When electrons in Sr2PtTiO6 in I4/m is calculated with HSE06 with spin–orbit coupling, the Seebeck coefficient α for a doping density of 1e+18/cm³ at 900 K is -695 uV/K, the Seebeck coefficient α for a doping density of 1e+19/cm³ at 900 K is -497 uV/K, the Seebeck coefficient α for a doping density of 1e+20/cm³ at 900 K is -303 uV/K and the Seebeck coefficient α for a doping density of 1e+21/cm³ at 900 K is -129 uV/K. When p-type carriers in trirutile MgSb2O6 is calculated with r2SCAN with spin–orbit coupling, the Seebeck coefficient α for a doping density of 1e+18/cm³ at 900 K is 700 uV/K, the Seebeck coefficient α for a doping density of 1e+19/cm³ at 900 K is 502 uV/K, the Seebeck coefficient α for a doping density of 1e+20/cm³ at 900 K is 306 uV/K and the Seebeck coefficient α for a doping density of 1e+21/cm³ at 900 K is 134 uV/K. We ran r2SCAN with spin–orbit coupling on electrons in rock-salt NaCl in Fm-3m and found that its Seebeck coefficient α for a doping density of 1e+18/cm³ at 900 K is -521 uV/K, its Seebeck coefficient α for a doping density of 1e+19/cm³ at 900 K is -325 uV/K and its Seebeck coefficient α for a doping density of 1e+20/cm³ at 900 K is -145 uV/K. When p-type carriers in Zn2CdMgSe4 in I-42m is calculated with r2SCAN with spin–orbit coupling, the Seebeck coefficient α for a doping density of 1e+18/cm³ at 900 K is 703 uV/K, the Seebeck coefficient α for a doping density of 1e+19/cm³ at 900 K is 505 uV/K, the Seebeck coefficient α for a doping density of 1e+20/cm³ at 900 K is 311 uV/K and the Seebeck coefficient α for a doping density of 1e+21/cm³ at 900 K is 146 uV/K. When electron transport in Ge2Sb2Se5 in P-3m1 is calculated with HSE06 with spin–orbit coupling, the Seebeck coefficient α for a doping density of 1e+18/cm³ at 900 K is -50 uV/K, the Seebeck coefficient α for a doping density of 1e+19/cm³ at 900 K is -288 uV/K and the Seebeck coefficient α for a doping density of 1e+20/cm³ at 900 K is -198 uV/K. When p-type carriers in SnCa5S6 in C2/m is calculated with HSE06 with spin–orbit coupling, the Seebeck coefficient α for a doping density of 1e+18/cm³ at 900 K is 759 uV/K, the Seebeck coefficient α for a doping density of 1e+19/cm³ at 900 K is 561 uV/K, the Seebeck coefficient α for a doping density of 1e+20/cm³ at 900 K is 362 uV/K and the Seebeck coefficient α for a doping density of 1e+21/cm³ at 900 K is 158 uV/K. When p-type carriers in Bi4BaO6Br2 in I4/mmm is calculated with r2SCAN with spin–orbit coupling (remark: The undoped crystal's own electrons and holes change the coefficient by 10 μV/K or more up to 10²¹ per cm³ at 300 K, up to 10²¹ at 600 K and up to 10²¹ at 900 K, and the second set's often at heavier doping and lower temperature too. Those values, of which some even have their sign reversed, hang on the overlap, and on giving electrons and holes the same relaxation time. r2SCAN can close a real gap), the Seebeck coefficient α for a doping density of 1e+18/cm³ at 900 K is -16 uV/K, the Seebeck coefficient α for a doping density of 1e+19/cm³ at 900 K is -15 uV/K, the Seebeck coefficient α for a doping density of 1e+20/cm³ at 900 K is -12 uV/K and the Seebeck coefficient α for a doping density of 1e+21/cm³ at 900 K is 12 uV/K. We ran r2SCAN with spin–orbit coupling on p-type carriers in BeSiSb2 in I-42d (remark: The undoped crystal's own electrons and holes change the coefficient by 10 μV/K or more up to 10¹⁸ per cm³ at 600 K and up to 10¹⁹ at 900 K, and the second set's often at heavier doping and lower temperature too. Those values hang on the gap, and on giving electrons and holes the same relaxation time. r2SCAN usually makes a gap too narrow. HSE06 gives these bands a gap of 0.73 eV) and found that its Seebeck coefficient α for a doping density of 1e+18/cm³ at 900 K is 114 uV/K, its Seebeck coefficient α for a doping density of 1e+19/cm³ at 900 K is 297 uV/K, its Seebeck coefficient α for a doping density of 1e+20/cm³ at 900 K is 188 uV/K and its Seebeck coefficient α for a doping density of 1e+21/cm³ at 900 K is 77 uV/K. We ran HSE06 with spin–orbit coupling on p-type carriers in Ge8Te7Se in R3m and found that its Seebeck coefficient α for a doping density of 1e+18/cm³ at 900 K is 199 uV/K, its Seebeck coefficient α for a doping density of 1e+19/cm³ at 900 K is 392 uV/K, its Seebeck coefficient α for a doping density of 1e+20/cm³ at 900 K is 240 uV/K and its Seebeck coefficient α for a doping density of 1e+21/cm³ at 900 K is 78 uV/K. When electron transport in NaYB4H16 in Cmcm is calculated with HSE06 with spin–orbit coupling, the Seebeck coefficient α for a doping density of 1e+18/cm³ at 900 K is -677 uV/K, the Seebeck coefficient α for a doping density of 1e+19/cm³ at 900 K is -479 uV/K, the Seebeck coefficient α for a doping density of 1e+20/cm³ at 900 K is -283 uV/K and the Seebeck coefficient α for a doping density of 1e+21/cm³ at 900 K is -109 uV/K. We ran r2SCAN with spin–orbit coupling on electron transport in Cd7MgO8 in P3m1 (remark: The undoped crystal's own electrons and holes change the coefficient by 10 μV/K or more up to 10¹⁸ per cm³ at 600 K and up to 10¹⁹ at 900 K, and the second set's often at heavier doping and lower temperature too. Those values hang on the gap, and on giving electrons and holes the same relaxation time. r2SCAN usually makes a gap too narrow. HSE06 gives these bands a gap of 1.45 eV) and found that its Seebeck coefficient α for a doping density of 1e+18/cm³ at 900 K is -240 uV/K, its Seebeck coefficient α for a doping density of 1e+19/cm³ at 900 K is -201 uV/K and its Seebeck coefficient α for a doping density of 1e+20/cm³ at 900 K is -82 uV/K. When p-type carriers in double perovskite UMgBa2O6 is calculated with HSE06 with spin–orbit coupling (remark: The holes are so heavy that they may hop rather than move in bands, which the calculation assumes), the Seebeck coefficient α for a doping density of 1e+18/cm³ at 900 K is 854 uV/K, the Seebeck coefficient α for a doping density of 1e+19/cm³ at 900 K is 656 uV/K, the Seebeck coefficient α for a doping density of 1e+20/cm³ at 900 K is 457 uV/K and the Seebeck coefficient α for a doping density of 1e+21/cm³ at 900 K is 256 uV/K. When holes in spinel ZnIn2O4 in Fd-3m is calculated with HSE06 with spin–orbit coupling, the Seebeck coefficient α for a doping density of 1e+18/cm³ at 900 K is 917 uV/K, the Seebeck coefficient α for a doping density of 1e+19/cm³ at 900 K is 719 uV/K, the Seebeck coefficient α for a doping density of 1e+20/cm³ at 900 K is 521 uV/K and the Seebeck coefficient α for a doping density of 1e+21/cm³ at 900 K is 322 uV/K. When holes in Y2Si2O7 in Pnma is calculated with HSE06 with spin–orbit coupling, the Seebeck coefficient α for a doping density of 1e+18/cm³ at 900 K is 780 uV/K, the Seebeck coefficient α for a doping density of 1e+19/cm³ at 900 K is 582 uV/K, the Seebeck coefficient α for a doping density of 1e+20/cm³ at 900 K is 383 uV/K and the Seebeck coefficient α for a doping density of 1e+21/cm³ at 900 K is 183 uV/K. We ran HSE06 on p-type carriers in ErRbS2 in R-3m and found that its Seebeck coefficient α for a doping density of 1e+18/cm³ at 900 K is 710 uV/K, its Seebeck coefficient α for a doping density of 1e+19/cm³ at 900 K is 512 uV/K, its Seebeck coefficient α for a doping density of 1e+20/cm³ at 900 K is 316 uV/K and its Seebeck coefficient α for a doping density of 1e+21/cm³ at 900 K is 144 uV/K. When electron transport in W2Li2O7 in P-1 is calculated with HSE06 with spin–orbit coupling (remark: The electrons are so heavy that they may hop rather than move in bands, which the calculation assumes), the Seebeck coefficient α for a doping density of 1e+18/cm³ at 900 K is -782 uV/K, the Seebeck coefficient α for a doping density of 1e+19/cm³ at 900 K is -584 uV/K, the Seebeck coefficient α for a doping density of 1e+20/cm³ at 900 K is -385 uV/K and the Seebeck coefficient α for a doping density of 1e+21/cm³ at 900 K is -185 uV/K.